Calculated properties

| compound | symmetry | theory | reflectance (450 nm) [%] | reflectance (550 nm) [%] | reflectance (633 nm) [%] | reflectance (650 nm) [%] |
|---|---|---|---|---|---|---|
| SnAg4Y3S8 | R-3m | DFT (r2SCAN) | 25 | 22 | 27 | 27 |
| titanium nitride | R3m | DFT (r2SCAN) | 33 | 54 | 58 | 59 |
| discandium carbide | P-3m1 | DFT (r2SCAN) | 29 | 32 | 36 | 37 |
| MgAgIn2 | I4/mmm | DFT (r2SCAN) | 84 | 84 | 84 | 85 |
| Zn5Au2Ba5 | C2/m | DFT (r2SCAN) | 55 | 56 | 58 | 59 |
| GaZn8Cu6 | R-3 | DFT (r2SCAN) | 54 | 69 | 69 | 70 |
| Rh3NiTi4 | P4/mmm | DFT (r2SCAN) | 48 | 41 | 47 | 49 |
| Ru2W3V4 | P-3m1 | DFT (r2SCAN) | 61 | 62 | 60 | 59 |
| Pd3MgSc2 | P-3m1 | DFT (r2SCAN) | 32 | 42 | 57 | 65 |
| Ca2Ir4GaP3 | P-4m2 | DFT (r2SCAN) | 44 | 50 | 54 | 55 |
| InCuPtNi | F-43m | DFT (r2SCAN) | 51 | 59 | 59 | 59 |
| HfPd2Cu | Pmmn | DFT (r2SCAN) | 48 | 50 | 49 | 48 |
| Ni3Pt4B2 | C2/m | DFT (r2SCAN) | 55 | 59 | 62 | 64 |
| YPt3Ga2 | P63/mmc | DFT (r2SCAN) | 38 | 40 | 51 | 55 |
| PtIrGe | F-43m | DFT (r2SCAN) | 54 | 59 | 59 | 59 |
| Ga3ZnNi4Sc2 | P-4m2 | DFT (r2SCAN) | 52 | 49 | 54 | 55 |